Simulation summary

AlNiCo2 (I-4m2, tetragonal) by DFT (r2SCAN) → reflectance at a wavelength of 450 nm 55 %, reflectance at a wavelength of 550 nm 55 %, reflectance at a wavelength of 633 nm 55 %, reflectance at a wavelength of 650 nm 55 %